- Bi6MgO8(SO4)2 (space group C2): r2SCAN meta-GGA energy above hull (E_hull) 0.0 meV/atom, cohesion energy 4.26 eV atom⁻¹, density 7.28 g/cm³, ΔH_f (incl. SOC) -1.485 eV atom⁻¹
- Ba6Ge2NH (space group P2_1/c): r2SCAN+rVV10 energy above hull (E_hull) 0.0 meV/atom, cohesion energy 3.57 eV atom⁻¹, density 5.10 g/cm³
- MnB2O4 (space group C2/c): r2SCAN+U energy above hull (E_hull) 27 meV/atom, density 3.95 g/cm³
- Ca4TcN5 (space group I4): r2SCAN meta-GGA energy above hull (E_hull) 1 meV/atom, cohesion energy 4.78 eV atom⁻¹, density 3.95 g/cm³
- MnSn5Cl12 (space group C2/m): r2SCAN+U+rVV10 energy above hull (E_hull) 88 meV/atom, density 3.51 g/cm³, ΔH_f (incl. SOC) -1.128 eV atom⁻¹
- Tl3Mg2USe6 (space group C2/m): r2SCAN+rVV10 energy above hull (E_hull) 0.0 meV/atom, cohesion energy 3.83 eV atom⁻¹, density 7.17 g/cm³, ΔH_f (incl. SOC) -1.057 eV atom⁻¹
- Na4ScSbO6 (space group C2): r2SCAN meta-GGA energy above hull (E_hull) 0.0 meV/atom, cohesion energy 4.60 eV atom⁻¹, density 4.14 g/cm³, ΔH_f (incl. SOC) -2.270 eV atom⁻¹
- RbPbTbBr6 (space group P-31c): r2SCAN+rVV10 (remark: 4f levels left out) energy above hull (E_hull) 35 meV/atom, density 4.45 g/cm³
- Sr3GeCl2 (space group Immm): r2SCAN+rVV10 energy above hull (E_hull) 32 meV/atom, cohesion energy 3.85 eV atom⁻¹, density 3.67 g/cm³
- NaCu2ThCl8 (space group P-1): r2SCAN+rVV10 energy above hull (E_hull) 62 meV/atom, cohesion energy 3.87 eV atom⁻¹, density 3.60 g/cm³, ΔH_f (incl. SOC) -1.687 eV atom⁻¹
- Pb2HgO2BrCl (space group Cm): r2SCAN meta-GGA energy above hull (E_hull) 2 meV/atom, cohesion energy 3.16 eV atom⁻¹, density 7.83 g/cm³, ΔH_f (incl. SOC) -1.017 eV atom⁻¹
- ZnCo2F6 (space group P-31m): r2SCAN+U energy above hull (E_hull) 34 meV/atom, density 4.82 g/cm³